Calculations on Se migration by the vacancy mechanism in InP (zinc-blende, on P's site, paired with a vacancy of P, charge +2) with r2SCAN meta-GGA (remark: The guest and the vacancy have formal charges of one sign, so they may repel, and be kept together only by the definition; this method missed its lab check) yield a migration barrier (in all three dimensions) of 2.35 eV. With MACE-MPA-0 (machine-learned potential), we obtain for neutral Ca_Sr (14-fold site) in Al9 Ca1 Sr4 (R-3m) (28-atom cell, from the pure elements) a formation energy of -0.09 eV. With DFT-LDA, we obtain for Co6 Mo1 Ti1 (P-6m2) a density of states within about 0.2 eV of the Fermi level of 0.961 states/eV per atom. With r2SCAN meta-GGA, we obtain for ordered Mg0.25Zn0.75F2 (Cm) a bulk over shear modulus of 4.56, a longitudinal sound speed of 5.45 km/s, a transverse sound speed of 2.25 km/s, a mean sound speed of 2.54 km/s, a Debye temperature of 320 K and a minimum lattice thermal conductivity of 0.99 W/(m K). With r2SCAN meta-GGA, we obtain for Li1 O1 Te1 Y1 (P4/nmm) an electrons per atom (filled shells, Te 5p) of 5.0 and a band centre from the valence band top (filled shells, Te 5p) of -1.89 eV. Calculations on the (100) surface plane of C1 Ga2 Ta4 (Pbam) (10.8 Å film) with r2SCAN meta-GGA yield a density of states within about 0.2 eV of the Fermi level of 0.655 states/eV per atom. With r2SCAN+rVV10, we obtain for Ge2TeS (P21/m) a bulk modulus of 29 GPa. Calculations on F5 Fr1 Pb1 (Imma) with r2SCAN shifted to the HSE06 gap yield an onset of direct absorption at 1 per μm of 5.16 eV, a calculated onset above band gap of 0.53 eV, an onset of direct absorption at 10 per μm of 5.60 eV, a direct absorption at 589 nm of 0.00 per μm and an efficiency of an ideal solar cell 0.5 μm thick by direct absorption of 0.0 %. Calculations on Au1 P1 Rb1 (Cmce) with r2SCAN+rVV10 yield an electron mass (along a) of 0.31 m_e, an electron mass (along c) of 0.88 m_e and an electron mass (along b) of 1.0 m_e. With r2SCAN meta-GGA, we obtain for Mg6Sb2PN (Fm-3m) a distance to the next valence band of 0.00 eV. Calculations on the (0001) surface plane of In1 Sb1 Se2 (R-3m) (top layer half a layer of In, then Se) with r2SCAN+rVV10 yield a tensile surface stress averaged over directions of 0.5 N/m. With HSE06+BSE, we obtain for barium hexafluorostannate (BaSnF6) (Cmme) a binding energy of the lowest direct exciton of 1.749 eV, an energy of the lowest bright exciton of 5.266 eV and a refractive index at 589 nm with excitons of 1.608. With r2SCAN meta-GGA, we obtain for Nb6 Ru5 V1 (Cmmm) a states at the Fermi level of 0.81 per eV per atom. Calculations on the (170) surface plane of B3 Mn2 (Cmcm) with r2SCAN meta-GGA yield a work function of 4.78 eV. With r2SCAN meta-GGA, we obtain for Ag8 Cu4 Sr1 (I4/mmm) a plasma frequency of 5.88 eV, a rms Fermi velocity of 8.63 ×10⁵ m/s, a resistivity times mean free path of 13.0 ×10⁻¹⁶ Ω m², a lowest plasma frequency of 5.47 eV, a highest plasma frequency of 6.07 eV and a resistivity times mean free path along best axis of 12.6 ×10⁻¹⁶ Ω m². With r2SCAN meta-GGA, we obtain for Li8Ta2O9 (P-1) a shear modulus of 73.4 GPa, a Young's modulus of 180 GPa, a Poisson ratio of 0.22, a density of 5.18 g/cm³, a hydrostatic bulk modulus of 108 GPa and a universal anisotropy index of 0.26. Calculations on Ca1 Mg1 O6 Pb1 Te1 (P2_1) with r2SCAN+rVV10 yield a density of 6.76 g/cm³, an energy above competing phases of 14 meV/atom and a cohesive energy of 4.81 eV/atom. With r2SCAN meta-GGA, we obtain for CsRbZnSn (P21/m) a hole mass (along b) of 1.4 m_e, a hole mass (at 4° from a) of 1.5 m_e and a hole mass (at 4° from the normal to the ab plane) of 4.4 m_e. Calculations on In1 O7 Ti2 Tl1 (C2) with SevenNet-0 (machine-learned potential) yield a bulk modulus of 108 GPa. With r2SCAN+rVV10, we obtain for amorphous indium tin tungsten oxide (In0.62Sn0.24W0.14O1.83) (remark: a learned potential made the glass) a mean Born charge (In) of 3.42 e, a mean Born charge (O) of -2.15 e, a mean Born charge (Sn) of 4.09 e and a mean Born charge (W) of 5.95 e. Calculations on Cu_Bi in Bi14 O24 S1 (Cm) with the study of a defect (r2SCAN, against HSE06's band edges) yield a defect's formation energy in mid-gap, under the growth that favours it of 0.78 eV. Calculations on amorphous HZO (Zr:Hf = 54:46) with r2SCAN+rVV10 (remark: a learned potential made the glass) yield a harmonic heat capacity (100 K) of 0.139 J/(g K), a harmonic heat capacity (150 K) of 0.214 J/(g K), a harmonic heat capacity (200 K) of 0.272 J/(g K), a harmonic heat capacity (250 K) of 0.316 J/(g K), a harmonic heat capacity (300 K) of 0.347 J/(g K) and a harmonic heat capacity (400 K) of 0.387 J/(g K). With r2SCAN+rVV10, we obtain for La2AgBi (P4/mmm) a bulk modulus of 57 GPa. With r2SCAN meta-GGA, we obtain for Sc3InB4 (Pmmm) a field gradient Vzz (In) of 2.98 ×10²¹ V/m², a field gradient's asymmetry (In) of 0.51, a quadrupole coupling size (In) of 55.7 MHz and a highest NQR line (In) of 9.08 MHz.